Calculated properties

crystal & symmetry & theory & result & experiment \\
\hline
TeO3 & Pnna & DFT-r2SCAN & shear modulus μ 47.9 GPa; modulus of elasticity 121 GPa; transverse contraction ratio 0.27; ρ_calc 5.63 g/cm^3; modulus of hydrostatic compression 76.8 GPa; Ranganathan–Ostoja-Starzewski anisotropy index 1.5 & TeO3 (α): density 5.08 g/cm³ \\
kagome FeSn & - & DFT-r2SCAN & shear modulus μ 52.4 GPa; modulus of elasticity 133 GPa; transverse contraction ratio 0.27; ρ_calc 7.89 g/cm^3; modulus of hydrostatic compression 94.6 GPa; Ranganathan–Ostoja-Starzewski anisotropy index 0.31 & - \\
MgAs₂O₄ & P4₂/mbc, #135 & DFT-r2SCAN & shear modulus μ 31.4 GPa; modulus of elasticity 80.9 GPa; transverse contraction ratio 0.29; ρ_calc 4.04 g/cm^3; modulus of hydrostatic compression 62.4 GPa; Ranganathan–Ostoja-Starzewski anisotropy index 4.8 & - \\
BaLa₂FeS₅ (barium lanthanum iron sulfide) & I4/mcm, #140 & DFT-r2SCAN & shear modulus μ 35.8 GPa; modulus of elasticity 90.1 GPa; transverse contraction ratio 0.26; ρ_calc 4.83 g/cm^3; modulus of hydrostatic compression 62.1 GPa; Ranganathan–Ostoja-Starzewski anisotropy index 0.03 & - \\
MnTh2N3 & Immm & DFT-r2SCAN & shear modulus μ 111 GPa; modulus of elasticity 281 GPa; transverse contraction ratio 0.27; ρ_calc 10.8 g/cm^3; modulus of hydrostatic compression 201 GPa; Ranganathan–Ostoja-Starzewski anisotropy index 0.13 & density 10.796 g/cm³ (from lattice constants) \\
intermetallic UFeAl₂ & Cmcm, #63 & DFT-r2SCAN & shear modulus μ 56 GPa; modulus of elasticity 143 GPa & - \\
MgFeCr₄O₈ (magnesium iron chromium oxide) & F-43m, #216 & r2SCAN+U & shear modulus μ 72 GPa; modulus of elasticity 192 GPa & - \\
intermetallic Ti₄CoRh₃ & P4/mmm, #123 & DFT-r2SCAN & shear modulus μ 59.5 GPa; modulus of elasticity 162 GPa; transverse contraction ratio 0.36; ρ_calc 8.07 g/cm^3; modulus of hydrostatic compression 193 GPa; Ranganathan–Ostoja-Starzewski anisotropy index 0.23 & - \\
Ag₂CuSnSe₄ (silver copper tin selenide) & I-4, #82 & r2SCAN+rVV10 & shear modulus μ 12.0 GPa; modulus of elasticity 33.7 GPa; transverse contraction ratio 0.41; ρ_calc 5.92 g/cm^3; modulus of hydrostatic compression 59.8 GPa; Ranganathan–Ostoja-Starzewski anisotropy index 1.3 & - \\
W6Fe6C & Fd-3m & DFT-r2SCAN & shear modulus μ 134 GPa; modulus of elasticity 345 GPa & - \\
intermetallic ZrAg₂ & Cmcm, #63 & DFT-r2SCAN & shear modulus μ 37.5 GPa; modulus of elasticity 102 GPa; transverse contraction ratio 0.36; ρ_calc 9.03 g/cm^3; modulus of hydrostatic compression 118 GPa; Ranganathan–Ostoja-Starzewski anisotropy index 2.0 & - \\
cubic perovskite CsEuF₃ & - & DFT-r2SCAN & shear modulus μ 20.9 GPa; modulus of elasticity 54.5 GPa; transverse contraction ratio 0.30; ρ_calc 5.20 g/cm^3; modulus of hydrostatic compression 46.1 GPa; Ranganathan–Ostoja-Starzewski anisotropy index 2.0 & - \\
Li5NbO5 & C2/m & DFT-r2SCAN & shear modulus μ 71.7 GPa; modulus of elasticity 176 GPa; transverse contraction ratio 0.23; ρ_calc 3.24 g/cm^3; modulus of hydrostatic compression 105 GPa; Ranganathan–Ostoja-Starzewski anisotropy index 0.52 & - \\
cubic antiperovskite Ni₃CuN & - & DFT-r2SCAN & shear modulus μ 81 GPa; modulus of elasticity 216 GPa & - \\
C₄H₁₂Cl₄FeP & P6₃mc, #186 & r2SCAN+rVV10 & shear modulus μ 4.9 GPa; modulus of elasticity 12.3 GPa; transverse contraction ratio 0.26; ρ_calc 1.64 g/cm^3; modulus of hydrostatic compression 8.6 GPa; Ranganathan–Ostoja-Starzewski anisotropy index 0.07 & - \\
Hg₄TeSe₃ & R3m, #160 & r2SCAN+rVV10 & shear modulus μ 12 GPa; modulus of elasticity 34 GPa & - \\